[GGA-PBEsol] thortveitite-type Cd2V2O7 (remark: doubtful: two programs disagree under PBEsol): mean linear thermal expansion coefficient at 300 K = 3.691 10⁻⁶/K
[GGA-PBEsol] MgHg3Te4 (P-43m, no. 215) (remark: doubtful: two programs disagree under PBEsol): mean linear thermal expansion coefficient at 300 K = 4.016 10⁻⁶/K
[GGA-PBEsol] SnSi7 (R3, no. 146) (remark: doubtful: differences from other cells or methods may come from unequal k-meshes, smearings or other settings): mean linear thermal expansion coefficient at 300 K = -1.450 10⁻⁶/K, mean Grüneisen parameter at 300 K = -0.176
[r²SCAN] Mg2Cd3Se5 (I-4m2) (remark: doubtful: two programs disagree under PBEsol): mean linear thermal expansion coefficient at 300 K = 4.084 10⁻⁶/K